Simulation summary

We ran HSE06 with spin–orbit coupling on holes in Cd2SnGeP4 (space group I-4) and found that its max. power factor/τ (T = 300 K) is 12 ×10¹⁰ W/(m K² s), its max. power factor/τ (T = 600 K) is 37 ×10¹⁰ W/(m K² s) and its max. power factor/τ (T = 900 K) is 65 ×10¹⁰ W/(m K² s). When rhombohedral Ga3B2As4Sb (space group #160) is calculated with DFT-PBEsol, the heat of formation is 0.01 eV per atom. When orthorhombic AlAuCa (space group #62) is calculated with DFT-r2SCAN, the average Bader charge of Ca is 1.38 e, the average Bader charge of Au is -2.56 e and the average Bader charge of Al is 1.18 e. We ran r2SCAN+U on alpha-manganese(II) sulfate (at 600 K) and found that its percentage ratio of third-order to harmonic forces under classical thermal sampling is 17, its Γ_4ph as a percentage of Γ_total for heat-carrying phonons is 24 and its percent of lattice heat conduction due to interband phonon tunneling is 24. When monoclinic aluminum niobate is calculated with DFT-r2SCAN, the maximum directional lattice thermal conductivity at room temperature from the Boltzmann transport equation with r2SCAN is 21.16 W/m-K. When orthorhombic HfY2O5 (space group #62) is calculated with DFT-r2SCAN (remark: without LO-TO splitting), the highest phonon wavenumber at q = 0 (without LO–TO splitting) is 752 cm^-1. We ran DFT-r2SCAN on Sc6Pt5Ga (space group P2/m) and found that its K_0 is 132 GPa. When trigonal TlMgO6Cl (space group #149) is calculated with DFT-PBEsol, the lowest Γ-point phonon frequency excluding acoustic modes (imaginary reported as negative) is 47.21 cm^-1.